Computed values

CaNiIn4 (space group Cmcm, No. 63), (100) facet, no spin by r2SCAN+rVV10 → work function 4.11 eV
TaNbC (space group C2/m, No. 12), (100) facet, TaNb-terminated, with 2 C beneath by r²SCAN → work function 4.78 eV
Ge3Se4 (space group C2/m, No. 12), (20-1) facet, Se-terminated, with Ge beneath by r²SCAN → work function 5.05 eV
RhCu5, (010)-oriented slab, about 7 Å thick by HSE06 → work function 4.59 eV